With r2SCAN+rVV10, we obtain for triclinic C13H12N4O2 in P-1, No. 2 an electrons per atom (filled shells, C 2p) of 2.6, a band centre from the valence band top (filled shells, C 2p) of -5.80 eV, an electrons per atom (filled shells, H 1s) of 0.6, a band centre from the valence band top (filled shells, H 1s) of -7.16 eV, an electrons per atom (filled shells, O 2p) of 4.7 and a band centre from the valence band top (filled shells, O 2p) of -5.11 eV.